Calculated properties

According to r²SCAN with HSE06 band edges, a Pm atom occupying a Ge lattice site (Pm_Ge) in chalcopyrite BeGeP2 has a lattice relaxation energy for electron capture by the 0 charge state of 0.34 eV, an avg. phonon energy (e⁻ capture at q = 0) of 27 meV and a lower bound on the HR factor for electron capture at charge 0 of 12.6. According to r²SCAN+rVV10 with HSE06 band edges, interstitial Cu in ZnBr2 (space group I41/acd) has a lattice relaxation energy for hole capture by the -1 charge state of 0.84 eV. At the r²SCAN with HSE06 band edges level, Ce on Si's site in diamond cubic Si (space group Fd-3m) shows a lattice relaxation energy for hole capture by the 0 charge state of 0.17 eV, a mean phonon energy of the q → q + 1 hole-capture transition with q = 0 of 26 meV and a full width at half maximum of the emission band at room temperature for hole capture at charge 0 of 0.23 eV.